Simulation summary

DFT (r2SCAN) predicts that orthorhombic B2CoFe in Pmc21, orthorhombic has a resistivity times mean free path along worst axis of 80.8 ×10⁻¹⁶ Ω m². DFT (r2SCAN) predicts that orthorhombic Al3Hf2NiPt2Zr in Amm2, orthorhombic has a resistivity times mean free path along worst axis of 417 ×10⁻¹⁶ Ω m². DFT (r2SCAN) predicts that tetragonal FeP2RuY in I-4m2, tetragonal has a resistivity times mean free path along worst axis of 20.5 ×10⁻¹⁶ Ω m². DFT (r2SCAN) predicts that monoclinic LaPdZn11 in C2/m, monoclinic has a resistivity times mean free path along worst axis of 17.6 ×10⁻¹⁶ Ω m². DFT (r2SCAN) predicts that monoclinic CoNi3Pt in P21/m, monoclinic has a resistivity times mean free path along worst axis of 10.3 ×10⁻¹⁶ Ω m² and a spin polarisation of current of 60 %. DFT (r2SCAN) predicts that BaPd3Sn in Imma has a resistivity times mean free path along worst axis of 24.0 ×10⁻¹⁶ Ω m². DFT (r2SCAN) predicts that Sc2Cr4Ge3C3 in C2/c has a resistivity times mean free path along worst axis of 88.2 ×10⁻¹⁶ Ω m². DFT (r2SCAN) gives Ti2Pd2Au3 in C2/m a resistivity times mean free path along worst axis of 36.3 ×10⁻¹⁶ Ω m². DFT (r2SCAN) predicts that orthorhombic Au5CuY6 in Cmmm, orthorhombic has a resistivity times mean free path along worst axis of 15.4 ×10⁻¹⁶ Ω m². DFT (r2SCAN) gives tetragonal AgMgSn in I4/mmm, tetragonal a resistivity times mean free path along worst axis of 12.6 ×10⁻¹⁶ Ω m². DFT (r2SCAN) predicts that hexagonal Al2FeH10Zr6 in P-62c, hexagonal has a resistivity times mean free path along worst axis of 63.2 ×10⁻¹⁶ Ω m². DFT (r2SCAN) gives monoclinic Ga2PdSr8 in C2/m, monoclinic a resistivity times mean free path along worst axis of 54.5 ×10⁻¹⁶ Ω m² and a spin polarisation of current of -7 %.